Simulation summary

Calculations on CuSn(NH3)2(OH)6 [P-1] with r2SCAN+rVV10 shifted to the HSE06 gap yield a refractive index for 589 nm light polarised at an angle of 41° to the a-axis of 1.62, a n(589 nm) at 31° from the b axis of 1.67 and a refractive index for 589 nm light polarised at an angle of 49° to the a-axis of 1.68.
With AM05, we obtain for tetragonal calcium bismuth oxide (Ca4Bi2O) [I4/mmm] (+1.5% (100) biaxial strain) an average electron effective mass of 0.20 m0.
With DFT-r2SCAN, we obtain for nowackiite (Cu6Zn3As4S12) a high-frequency dielectric constant ε∞ (r2SCAN) of 9.72.
Calculations on C49 ZrSi2 (010) grown on half-Heusler HoAuSn (110) with r2SCAN+rVV10 yield a shortest film–substrate distance of 2.46 angstrom and a dipole-induced potential shift at the interface of 1.49 eV.
With DFT-r2SCAN, we obtain for trigonal indium gallium arsenide (In5GaAs6) [P3m1] a frequency of the lowest Γ-point optical mode (negative values denote imaginary frequencies) of 29.33 1/cm, a direction-averaged lattice contribution to the thermal conductivity at 300 K of 16.34 W/m·K, a κph(300 K) perpendicular to the c axis of 17.45 W/m·K and an isotopically pure lattice thermal conductivity κ_pure at 300 K, averaged over x, y and z of 16.39 W/m·K.
With DFT-r2SCAN, we obtain for tetragonal CrRu5Al4 intermetallic [P4/mmm] a volume scaling exponent of the magnetic moment of 3.39 and a bulk modulus (K) of 224 GPa.
Calculations on Ca2Pd7Al12 [P-6] with DFT-r2SCAN yield a spectral width of the hyperbolic regime of 0.00 eV and an interband ε2 averaged over 800–2500 nm of 38.
Calculations on rhombohedral gadolinium bismuth telluride (GdBiTe3) [R-3m] with r2SCAN+rVV10 yield an incompressibility of 27 GPa.
Calculations on orthorhombic ScRh6Ga5 intermetallic [Cmmm] with DFT-r2SCAN yield an absorptive part of the interband relative permittivity at 3 eV of 14 and an absorptive part of the interband relative permittivity at 5 eV of 8.6.
Calculations on tetragonal NbCo2Pt intermetallic [P4/mmm] with DFT-r2SCAN yield a saturation magnetization of 0.21 T and a spin polarization of the density of states at the Fermi level of -54 %.
Calculations on a Sn0.0625Si0.9375/Ge0.40625Si0.59375 heterostructure (substrate: Si(001)) with HSE06 + SOC yield an electron barrier from the first layer into the second layer of 0.159 eV, a hole barrier from the first layer into the second layer of -0.174 eV, a calculated bandgap of the first layer of 0.846 eV and a calculated bandgap of the second layer of 0.831 eV.
With DFT-r2SCAN, we obtain for monoclinic rubidium neodymium thulium oxide (Rb3NdTm2O6) [C2/m] a ΔE(VB1–VB2) of 0.00 eV.
Calculations on GeSbTeSe glass (atomic ratio Ge:Sb:Te:Se = 6:20:63:11) with r2SCAN+rVV10 (remark: a learned potential made the glass) yield a material density of 5.681 g/cc, a Young's modulus (Y) of 21.050 GPa, a mean coordination of 2.556, an average bond length of 2.802 angstrom and a formation energy per atom (E_form) of 0.013 eV atom⁻¹.
With DFT-r2SCAN, we obtain for YMg7 [I4/mmm] a G of 21.7 GPa, a Young's modulus (Y) of 55.4 GPa, a Poisson's ratio of 0.27, a D_calc of 2.24 g/cc, a bulk modulus (K) of 40.6 GPa and an A^U of 4.3.
With PBEsol+DMFT, we obtain for monoclinic titanium chromium nitride (Ti2CrN3) [C2/m] a max. long-lived d moment (PM state) of 1.669 Bohr magnetons and a max. instantaneous d moment of 2.325 Bohr magnetons.
With DFT-HSE06, we obtain for tetragonal TaNiCu2 intermetallic [P4mm] a Debye temperature from elastic wave velocities of 270.9 K.